First-principles data

formula & space group & case & method & result \\
\hline
Rb3ScSi2O7 & P63/mmc & - & r2SCAN meta-GGA & principal component of the electric field gradient at the scandium site 0.91 ×10²¹ V/m²; asymmetry parameter η of the Sc EFG tensor 0.00; magnitude of the Sc quadrupole coupling constant 4.85 MHz; position of the highest-frequency peak in the scandium NQR spectrum 1.04 MHz; principal component of the electric field gradient at the silicon site 2.98 ×10²¹ V/m²; asymmetry parameter η of the Si EFG tensor 0.00 \\
PrAgAl2 & R-3m & (10-17) surface & r2SCAN meta-GGA & WF 3.8 eV \\
tau4-FeAl3Si2 & Pbcn & - & r2SCAN meta-GGA & electron–phonon mass-enhancement parameter λ 0.51; relative contribution of the three lowest phonon branches to λ 10 %; superconducting transition temperature 2.1 K; anisotropic Tc 2.2 K; Tc^McMillan 2.4 K; Tc (Allen-Dynes) 2.4 K \\
BaNiO2 & Cmcm & point defect O_{i}, in the growth environment that most promotes this defect & r2SCAN with HSE06 band edges & formation energy (charge -2, Fermi level at VBM) 2.92 eV \\
HfNb2Pd5Pt4 & I4/mmm & - & r2SCAN meta-GGA & reflectance at a wavelength of 450 nm 59 %; reflectance at a wavelength of 550 nm 52 %; reflectance at a wavelength of 633 nm 51 %; reflectance at a wavelength of 650 nm 51 % \\
Hf2FeIn & P4/mmm & - & SCAN & DOS near EF (about ±0.2 eV) 0.778 states/eV per atom \\
C12H17ClFNO & P21 & - & r2SCAN+rVV10 & magnitude of the N quadrupole coupling constant 0.963 MHz; position of the highest-frequency peak in the nitrogen NQR spectrum 0.947 MHz; principal component of the electric field gradient at the chlorine site 4.10 ×10²¹ V/m²; asymmetry parameter η of the Cl EFG tensor 0.34; magnitude of the Cl quadrupole coupling constant 8.10 MHz; position of the highest-frequency peak in the chlorine NQR spectrum 4.13 MHz \\
β-(AlxGa1−x)2O3 (x = 0.25)/β-Al0.25In0.25Ga1.5O3 heterostructure, strained to β-Al0.25In0.25Ga1.5O3 (010) & - & - & a dielectric-dependent hybrid with spin–orbit coupling & conduction band offset (β-Al0.25In0.25Ga1.5O3 relative to β-Al0.5Ga1.5O3) -0.449 eV; calculated band gap Eg of β-Al0.5Ga1.5O3 5.315 eV; calculated band gap Eg of β-Al0.25In0.25Ga1.5O3 4.944 eV \\